## RbNi(CN)2Br (I4/mmm)
r²SCAN shifted to the HSE06 gap results
direct absorption edge (α = 1 μm⁻¹): 3.83 eV
calculated absorption onset relative to the band gap: 0.24 eV
direct absorption edge (α = 10 μm⁻¹): 3.83 eV
α_direct at λ = 589 nm: 0.00 per μm
ideal solar conversion efficiency of a 0.5 micron thick PV cell without phonon-assisted absorption: 0.2 %